Formula & System & Functional & Remark & Net spin moment (charge -4) [μB] \\
\hline
baddeleyite-type hafnium oxide & W on the Hf site neighboring S on the O site & HSE06 & some electrons of S_O–W_Hf(-4) may be the host's own; a level of S_O–W_Hf may be missing & 0 \\